alpha-SnS (Pnma)
functional: LDA
unit cell volume: 185.3 Å³
number of formula units Z: 4
volume per atom: 23.16 Å³

Sm2FeB4 (Ibam)
functional: PBE
unit cell volume (Z = 4): 445.8 Å³

orthorhombic Pt8GaAl2 (No. 71)
functional: r²SCAN
unit cell volume: 333.3 Å³
number of atoms in the cell: 22

monoclinic MnAu3Al (No. 11)
functional: r²SCAN
unit cell volume (10 atoms): 163.9 Å³